Formula	Space group	Functional	D(EF) [per eV per atom]
trigonal intermetallic Ba2Zn6In	P-3m1, #164	r2SCAN	0.46
cubic intermetallic MgCoNiGa	F-43m, #216	r2SCAN	0.29
monoclinic intermetallic Ag3Zn2Ga2	C2/m, #12	r2SCAN	0.29
orthorhombic intermetallic CaMg2Ga6	Immm, #71	r2SCAN	0.26